- Pd on Pd(100) at −2% strain, at 530 K and 0.5 ML/s: VASP (PBE) terrace barrier 0.698 eV, log10 of the islands per cm² 12.04, seed left bare at 1 ML 16.0 %, atoms swapped into the seed 0.0 %